formula	symmetry	method	cell volume V (hexagonal axes) [Å³]	number of formula units Z
Cd$_5$Se$_4$Te	R3m	Stillinger-Weber (force field)	865.7	3